Calculated properties

When CoRu₄Hf₅ in P4/mmm is calculated with HSE12s, the theoretical bandgap energy is 0.00 eV.

We ran r2SCAN+SOC on AgNb₂ in C2/m and found that its electronic DOS in a window of about ±0.4 eV centered on the Fermi energy is 0.656 states/eV per atom.

When a Ga_Al⁰ center in AlGaMgSe₃Te in P1 (35-atom cell) is calculated with r2SCAN, the avg. 1NN radial relaxation around the defect (+ outward, − inward) is 0.019 Å and the largest displacement of a host atom is 0.024 Å.

When GaMgAs in C2 is calculated with r2SCAN, the electron effective mass m_n* (density of states) is 0.55 mₑ, the 300 K effective density of conduction-band states N_C is 1e+19 per cm³, the energy separation to the next conduction band is 0.42 eV, the m_h* is 0.29 mₑ, the hole density-of-states effective mass is 0.66 mₑ and the VB effective density of states at 300 K is 1.3e+19 per cm³.